Simulation summary

r2SCAN run on monoclinic As1 Ge1 Ir1 [P21/c, No. 14] finished: bulk modulus = 167 GPa